Calculated properties

Fm-3m Xe(100) deposited on Fm-3m ScN(100)
functional: r²SCAN+rVV10
work of separation: 0.20 J/m²
shortest distance across: 3.43 Å
interface dipole: -0.51 eV

orthorhombic magnesium metasilicate (Ibam)
functional: r²SCAN+D3(BJ)
remark: doubtful: it includes the strain energy of another functional's geometry
energy of formation: -3.02 eV per atom
experiment: MgSiO3 (orthoenstatite, Pbca): formation enthalpy = -3.2052 eV/atom (298 K, calorimetry)

monoclinic BiAsSe<sub>2</sub>Te (P2<sub>1</sub>/m), at 3 gigapascals
functional: rVV10
volume: 27.3 Å³ per atom

HfNbAl2 (P4/mmm)
functional: r2SCAN
field gradient Vzz (Hf): 13.4 ×10²¹ V/m²
field gradient's asymmetry (Hf): 0.00
quadrupole coupling size (Hf): 1089 MHz
highest NQR line (Hf): 233 MHz
field gradient Vzz (Nb): 4.94 ×10²¹ V/m²
field gradient's asymmetry (Nb): 0.00

rhombohedral LaCo (R-3m)
functional: HSEsol
calculated band gap: 0.00 eV

orthorhombic CaZn<sub>2</sub>CoTe<sub>4</sub> (Pmn2<sub>1</sub>)
functional: r2SCAN
calculated band gap: 0.50 eV

Mg5Rh6As (Immm)
functional: r2SCAN
remark: metallic, and in good metals electrons carry most of the heat
bulk over shear modulus: 1.79
longitudinal sound speed: 5.60 km/s
transverse sound speed: 3.17 km/s
mean sound speed: 3.52 km/s
Debye temperature: 431 K
minimum lattice thermal conductivity: 1.1 W/(m K)

tetragonal La<sub>2</sub>MgInN (P4/mmm)
functional: r2SCAN
states at the Fermi level per eV per atom of its element (La 5d): 0.37
states at the Fermi level per eV per atom of its element (La 4f): 0.040
states at the Fermi level per eV per atom of its element (In 5s): 0.005
states at the Fermi level per eV per atom of its element (In 5p): 0.29
states at the Fermi level per eV per atom of its element (N 2p): 0.020